First-principles data

HSE06 predicts that RbPbIBr2 in Cmc21 has a cell volume of 803.2 Å³, a number of atoms in the cell of 20 and a volume per atom of 40.16 Å³.
SevenNet-0+D3(BJ) (machine-learned potential) gives the zirconium titanium oxide Zr3TiO8 in #115 a cell volume (12 atoms) of 132.3 Å³.
r2SCAN+D4 predicts that LuPtI in R-3m has a cell volume (hexagonal axes) of 509.4 Å³ and a number of formula units Z of 6.
HSE06 gives BaGaAlSe4 in I-4 a cell volume (14 atoms) of 423.1 Å³.
MS2 predicts that fluorite-type PtSn2 in #225 has a cell volume of 264.5 Å³ and a number of formula units Z of 4.
PBEsol gives the lithium iron nitride Li3FeN2 in #72 a cell volume of 206.0 Å³, a number of atoms in the cell of 24 and a volume per atom of 8.585 Å³.
r²SCAN predicts that the Sr-Pt-Ga-Al compound Sr2Pt4GaAl3 in #115 has a cell volume of 197.3 Å³ and a number of formula units Z of 1.
PBEsol predicts that the Co-Ir-Al compound CoIrAl2 in #51 has a cell volume of 102.2 Å³ and a number of atoms in the cell of 8.
LDA gives ThCr2Si2-type YIr2Si2 a cell volume of 158.5 Å³ and a number of atoms in the cell of 10.
r²SCAN gives ZrVSe2 in P21/m a cell volume of 155.3 Å³ and a number of formula units Z of 2.
PBEsol predicts that CuAgSn2Zn2Mn2Se8 in #5 has a cell volume of 793.9 Å³ and a number of atoms in the cell of 32.
vdW-DF-cx gives Cs2AgSbCl6 double perovskite in #225 a cell volume of 1214 Å³, a number of formula units Z of 4 and a volume per atom of 30.36 Å³.
GFN1-xTB (tight binding) gives GaAl4PAs4 in Imm2 a cell volume of 438.5 Å³ and a number of formula units Z of 2.
MACE-MPA-0 (machine-learned potential) gives stranskiite (CuZn2As2O8) a cell volume (13 atoms) of 166.8 Å³.
PBEsol predicts that alpha-CsSO2F in #62 has a cell volume of 438.9 Å³ and a number of formula units Z of 4.
Stillinger-Weber (force field) predicts that HgZn3Se2Te2 in #156 has a cell volume of 212.3 Å³ and a number of formula units Z of 1.